Computed values

At the r2SCAN level, LiAsTe2 (#227) shows a calculated Eg (direct) of 1.48 eV.

According to HSE06, ErBr3 (R-3) (remark: 4f levels left out) has a calculated Eg (direct) of 5.27 eV.

Experimentally, RbF (Fm-3m) has a band gap of 10.5 eV (rocksalt, 80 K, direct, Γ15(3/2)-Γ1 interband threshold, optical absorption) and a density of 3.8665 g/cm³ (NaCl structure). According to B3LYP, B1 rubidium fluoride has a calculated Eg (direct) of 7.74 eV and a mass per unit volume of 3.68 g cm⁻³.

According to HSE06, rubidium sodium oxide (Rb2Na4O3) (#164) has a calculated Eg (direct) of 2.40 eV.

According to HSE06, Ag2HgGeTe4 (I-4) has a calculated Eg (direct) of 0.55 eV.

At the HSE06 level, rubidium zirconium vanadium oxide (Rb2ZrV2O8) (#147) shows a calculated Eg (direct) of 5.05 eV.

At the HSE06 level, Pb2TeI2 (#164) shows a calculated Eg (direct) of 1.74 eV.

In the lab, ZnAl2O4 (Fd-3m) shows a density of 4.55 g/cm³ (gahnite). At the HSE06 level, zinc aluminate spinel shows a calculated Eg (direct) of 5.98 eV, a mass per unit volume of 4.62 g cm⁻³ and a ΔE vs. competing phases of -70 meV per atom.

According to HSE06+D3, rubidium calcium indium chloride (RbCa2InCl6) (#11) has a calculated Eg (direct) of 4.92 eV, a mass per unit volume of 2.95 g cm⁻³ and a ΔE vs. competing phases of 9 meV per atom.

Experimentally, CdGeO3 (diopside type, C2/c) has a density of 5.7 g/cm³ (direct density measurement). According to HSE06, cadmium metagermanate ilmenite (#148) has a calculated Eg (direct) of 3.54 eV, a mass per unit volume of 6.85 g cm⁻³ and a ΔE vs. competing phases of 24 meV per atom.

When BaTiO3 (tetragonal, P4mm) is measured, the smallest direct gap is 3.13 eV (single crystal, 298 K, from k^2 extrapolation, optical absorption edge) and the density is 6.02 g/cm³ (calculated from crystal structure). According to r2SCANh, BaTiO3 (Amm2) has a calculated Eg (direct) of 3.98 eV, a mass per unit volume of 5.99 g cm⁻³ and a ΔE vs. competing phases of -40 meV per atom.

At the HSE06 level, the Cs-Pt-Tl compound Cs5Pt4Tl (#111) shows a calculated Eg (direct) of 0.77 eV.

At the HSE06 level, KBaPS4 (#62) shows a calculated Eg (direct) of 3.30 eV.

According to HSE06, cesium rubidium cadmium iodide (Cs2RbCdI5) (#140) has a calculated Eg (direct) of 3.92 eV.

At the HSE06 level, sodium manganese aluminum oxide (NaMn2AlO6) (#12) shows a calculated Eg (direct) of 4.26 eV.

At the HSE06 level, KVSe2 (R-3m) shows a calculated Eg (direct) of 1.74 eV.

According to HSE06, SrCa2TeO6 (#4) has a calculated Eg (direct) of 5.58 eV.

According to HSE06, BeClF (#19) has a calculated Eg (direct) of 8.18 eV.

According to HSE06, YHI2 (#194) has a calculated Eg (direct) of 3.91 eV.

At the HSE06 level, lanthanum cerium oxide (La2CeO5) (#62) shows a calculated Eg (direct) of 3.79 eV.

At the r2SCAN+D4 level, P3N3Cl6 (R32) shows a calculated Eg (direct) of 4.65 eV.

According to HSEsol, potassium lithium yttrium phosphide (K2LiYP2) (#72) has a calculated Eg (direct) of 1.95 eV, a mass per unit volume of 2.40 g cm⁻³ and a ΔE vs. competing phases of 51 meV per atom.

According to r2SCANh, NaLi2MgAlS4 (#4) has a calculated Eg (direct) of 5.04 eV, a mass per unit volume of 1.90 g cm⁻³ and a ΔE vs. competing phases of 23 meV per atom.

When HgBr2 (Cmc21) is measured, the band gap is 3.6 eV. According to HSE06, mercuric bromide (#62) has a calculated Eg (direct) of 3.11 eV.